Simulation summary

1. Pr3WO6(BO3) (space group P6_3): DFT-r2SCAN stiffness coefficient c11 215 GPa, stiffness coefficient c12 94.3 GPa, stiffness coefficient c13 87.3 GPa, stiffness coefficient c33 202 GPa, stiffness coefficient c44 55.2 GPa
2. CsCaMnCl6 (space group C2): DFT-HSE06 computed VBM–CBM gap 1.97 eV
3. AgH2SO5 (space group P-1): PBE0 computed E_LUMO − E_HOMO 0.598 eV
4. ZrRh7 (space group Fm-3m): DFT-r2SCAN interband ε2 at 0.5 eV 160, interband ε2 at 0.75 eV 100, interband ε2 at 1 eV 70, interband ε2 at 1.25 eV 47, interband ε2 at 1.5 eV 41, interband ε2 at 2 eV 22
5. perovskite dysprosium orthogallate, 600 K: DFT-r2SCAN median heat-carrier MFP 23 nm, median vg of heat-carrying phonons 2.9 km/s, κ-weighted median phonon relaxation time 6.1 ps
6. MgRh6Zn5 (space group Immm): DFT-r2SCAN unscreened Drude plasma frequency ħω_p 6.41 eV, smallest principal value of unscreened ħω_p 6.29 eV, ħω of the lowest plasmon 16.00 eV, −ε1/ε2 at 633 nm 0.16, total solar absorptance of an opaque surface 34 %, daylight transmission at 10 nm thickness 34 %
7. AuAlTe (space group C2/m): r2SCAN+rVV10 interband ε2 at 3 eV 17, interband ε2 at 5 eV 7.6
8. LaAsO4 (space group I41/a), Tb on La's site, in the growth that favours it most: r2SCAN with HSE06 band edges (remark: further charges may be stable) defect formation energy at mid-gap 0.33 eV
9. NaGaSi2O6 (space group P4_32_12): DFT-r2SCAN formation enthalpy -2.66 eV per atom
10. TiGeO4 (space group I4_1md): DFT-r2SCAN V/N 9.9 Å³/atom
11. TlBa2SbO6 (space group Fm-3m), electrons in the conduction band: r2SCAN + SOC (remark: The undoped crystal's own electrons and holes change the coefficient by 10 μV/K or more up to 10¹⁹ per cm³ at 600 K and up to 10¹⁹ at 900 K, and the second set's often at heavier doping and lower temperature too. Those values hang on the gap, and on giving electrons and holes the same relaxation time. r2SCAN usually makes a gap too narrow. HSE06 gives these bands a gap of 1.10 eV) peak relaxation-time-normalized power factor at 900 K with S at least 100 μV K⁻¹ in absolute value 6.0 ×10¹⁰ W/(m K² s)
12. C8H7NO2 (space group P2_1): r2SCAN+rVV10 E_above_hull 213 meV/atom, cohesive energy per atom 5.15 eV per atom, calculated density 1.51 g/cm³
13. MgFeRuP2 (space group I-4m2): DFT-r2SCAN small-sphere absorption in water over the 400–700 nm range 15 μm²/μm³, small-sphere absorption in water over the 700–1350 nm range 6.3 μm²/μm³
14. ScV2 (space group P6/mmm), biaxially strained by +1% in the (0001) plane: PBEsol+DMFT largest long-lived d-shell local moment in the paramagnetic state 0.370 μ_B, instantaneous d-shell moment (maximum over sites) 2.000 μ_B, mass enhancement factor 1.353
15. BaCr(AsO4)2 (space group C2/m), 300 K: r2SCAN+U third-order force as a percentage of the second-order force for classical thermal displacements 16, 4ph percentage of the scattering rate of heat-carrying modes 20, 100 × κC/(κP + κC) 13
16. Ag2RhF6 (space group P2_1/c): DFT-r2SCAN EFG Vzz (Ag) 2.87 ×10²¹ V/m², electric field gradient asymmetry η at the silver nucleus 0.44, EFG Vzz (Rh) -9.71 ×10²¹ V/m², electric field gradient asymmetry η at the rhodium nucleus 0.54
17. Sr2GeS8O28 (space group P2_1/c): DFT-HSE06 computed smallest direct gap 5.73 eV, bandgap calculated with spin–orbit coupling (SOC) 5.73 eV
18. BeSiAsP (space group Cc), neutral P vacancy, P-rich: DFT-r2SCAN ΔEf 3.71 eV
19. SrPtSi2 (space group R-3m): DFT-PBEsol minimum optical phonon frequency ω_min at the Γ point (imaginary modes negative) 95.16 cm⁻¹, 300 K lattice-scattering resistivity in the basal plane 18.42 μΩ cm, c-axis ρe-ph at 300 K 36.29 μΩ cm, λ 0.414, electron mean free path at 300 K 8.831 nm
20. B2 TiCo (space group Pm-3m), double counting: fixed, kelvin: 600: r2SCAN+DMFT at 600 K with a fixed double counting magnetic-ion share of the DMFT DOS at the gap edge where that share is smaller (0 if gapless or if a wide band sets the gap) 0.00 %
21. Re2SbO6 (space group C2/c): HSE06 + SOC intrinsic thermopower at 300 K -4 uV/K, intrinsic thermopower at 600 K -7 uV/K, intrinsic thermopower at 900 K -5 uV/K
22. K2S (potassium sulfide) (space group Amm2), (140) slab: DD-RSH-CAM, as a correction to r2SCAN+rVV10 surface ionisation energy (DD-RSH-CAM) 3.97 eV, surface electron affinity χ calculated with DD-RSH-CAM -0.55 eV
23. TlFeVSe3 (space group P21/m): DFT-r2SCAN EFG Vzz (Tl) 15.5 ×10²¹ V/m², electric field gradient asymmetry η at the thallium nucleus 0.40, EFG Vzz (Fe) -8.36 ×10²¹ V/m², electric field gradient asymmetry η at the iron nucleus 0.37, EFG Vzz (V) 3.18 ×10²¹ V/m², electric field gradient asymmetry η at the vanadium nucleus 0.42
24. MgCd2O3 (space group Cc): DFT-r2SCAN (remark: without LO-TO splitting) highest optical phonon frequency at Γ 530 cm⁻¹